Co2GeSi (space group P21)
functional: CHGNet 0.3.0 (machine-learned potential)
cell volume V: 93.08 Å³
number of atoms in the cell: 8

WAl (space group Fd-3m)
functional: HSE12
unit cell volume (Z = 8): 238.6 Å³
volume per atom: 14.91 Å³

Ta4NbMo2 (space group Cmmm)
functional: DFT-HSE06
unit cell volume (14 atoms): 247.8 Å³

W3TaS8 (space group P-6m2)
functional: optB88-vdW
unit cell volume: 225.3 Å³
number of atoms in the cell: 12

rocksalt AgF
functional: optB86b-vdW
unit cell volume: 120.6 Å³
number of atoms in the cell: 8

AlZn5Ag2 (space group I4/mmm)
functional: DFT-r2SCAN
cell volume V (Z = 2): 241.7 Å³
volume per atom: 15.11 Å³

α-Sn (space group Fd-3m)
functional: DFT-r2SCAN
cell volume V (8 atoms): 283.4 Å³

AgCl (space group Pm-3m)
functional: DFT-PBE
volume of the unit cell: 40.28 Å³
number of atoms in the cell: 2

Au2CaTe2 (space group P-3m1)
functional: rev-vdW-DF2
unit cell volume: 141.7 Å³
number of atoms in the cell: 5
volume per atom: 28.34 Å³

CaCu3S3 (space group R-3)
functional: DFT-r2SCAN
cell volume V (hexagonal axes): 750.5 Å³
number of atoms in the cell: 42

Mo5SiAs2 (space group I4/mcm)
functional: DFT-r2SCAN
unit cell volume: 472.0 Å³
number of formula units Z: 4
volume per atom: 14.75 Å³

Pb2Sn2SSe3 (space group P3m1)
functional: DFT-HSE06
unit cell volume: 275.5 Å³
number of formula units Z: 1

Mg2Cd3SeTe4 (space group I-4m2)
functional: PET-OMat-S+D3(BJ) (machine-learned potential)
unit cell volume: 648.3 Å³
number of atoms in the cell: 20

GeSbSe (space group Cmm2)
functional: r2SCAN+rVV10
volume of the conventional unit cell: 351.0 Å³
number of formula units Z: 4
volume per atom: 29.25 Å³

C6H4ClN3O5 (space group P21/c)
functional: r2SCAN+rVV10
cell volume: 842.1 Å³
number of atoms in the cell: 76

double perovskite LaNaCs2Cl6
functional: r2SCAN+rVV10
cell volume: 1289 Å³
number of formula units Z: 4
volume per atom: 32.23 Å³